PET-MAD-S 1.6 (machine-learned potential) run on GeTiO3 (P4mm) finished: unit-cell volume = 63.85 Å³, number of formula units Z = 1
DFT-PBEsol run on double perovskite LiLa2RuO6 finished: cell volume (20 atoms) = 240.9 Å³, volume per atom = 12.04 Å³
DFT-r2SCAN run on NdGeTaO6 (P312) finished: volume of the conventional unit cell = 116.1 Å³, number of formula units Z = 1
r²SCAN+rVV10 run on Nb2PdSn (Fm-3m) finished: unit cell volume (16 atoms) = 286.2 Å³
DFT (LDA) run on CaSn2Bi2 (P63/mmc) finished: volume of the unit cell = 352.5 Å³, number of formula units Z = 2
vdW-DF3-opt2 run on In4SbPBi2 (I-4) finished: unit cell volume = 547.2 Å³, number of formula units Z = 2
MS-PBEl run on TiAuZn2 (P4/mmm) finished: unit cell volume (Z = 1) = 62.18 Å³, volume per atom = 15.54 Å³
SOGGA run on Ag2CdGeS2Te2 (C2) finished: cell volume V (Z = 2) = 413.0 Å³
DFT-PBEsol run on Ru4Ni2Pd3 (Immm) finished: unit cell volume = 236.2 Å³, number of atoms in the cell = 18, volume per atom = 13.12 Å³
r²SCAN+rVV10 run on Sb2O3 (P42/nmc) finished: cell volume (Z = 4) = 316.4 Å³, volume per atom = 15.82 Å³
PET-MAD-S 1.6 (machine-learned potential) run on HgInGa4S8 (P-42m) (remark: doubtful: it relaxed to a cell whose proportions differ from the given one's by over 8%) finished: unit-cell volume = 320.0 Å³, number of atoms in the cell = 14, volume per atom = 22.85 Å³
MACE-MPA-0+D3(BJ) (machine-learned potential) run on SnHgZn3S3Te2 (Cm) finished: volume of the conventional unit cell = 511.6 Å³, number of formula units Z = 2, volume per atom = 25.58 Å³
r²SCAN+U+rVV10 run on CsLiCoBr4 (P21/m) finished: cell volume (Z = 2) = 429.7 Å³
DFT-PBE run on Fe4Co3Pt (P4/mmm) finished: cell volume V (Z = 1) = 97.51 Å³, volume per atom = 12.19 Å³
DFT-r2SCAN run on Rb2Mn3S4 (Ibam) finished: cell volume V (Z = 4) = 889.2 Å³
PET-OMat-S (machine-learned potential) run on SrCaAu4Al2 (C2/m) finished: unit cell volume = 743.4 Å³, number of formula units Z = 4
DFT-r2SCAN run on Sr2ZnIn (P4/mmm) finished: unit cell volume = 126.8 Å³, number of formula units Z = 1
r²SCAN+U run on Ca2CoRuO5 (Cc) finished: conventional cell volume (Z = 4) = 455.4 Å³
DFT-PBE run on HfTaGe (I4/mmm) finished: unit cell volume (12 atoms) = 222.1 Å³, volume per atom = 18.51 Å³
DFT-r2SCAN run on EuNi2Ga3 (Cmcm) finished: unit cell volume (Z = 4) = 394.6 Å³
DFT-r2SCAN run on Cs3Au2Br (Immm) finished: volume of the conventional unit cell = 581.5 Å³, number of formula units Z = 2
DFT-r2SCAN run on Li7Sb (P-6m2) finished: unit cell volume = 152.5 Å³, number of atoms in the cell = 8
DFT-HSE06 run on Ta3VAu2 (P1) finished: volume of the conventional unit cell = 101.1 Å³, number of formula units Z = 1
r²SCAN+rVV10 run on Cs2CuGaCl6 (Fm-3m) finished: unit cell volume = 977.2 Å³, number of formula units Z = 4